Computed values

zinc-blende GaAs in F-43m, N on As's site next to O on As's site by r²SCAN -> metastable (+1/0) defect level above the top of the valence band 0.64 eV